Calculated properties

According to r2SCAN, BaPtIn3 (No. 107) has a cell volume (Z = 2) of 269.3 Å³.
At the MS0 level, anti-CdI2-type Ti2O (P-3m1) shows a volume of the unit cell of 36.60 Å³ and a number of atoms in the cell of 3.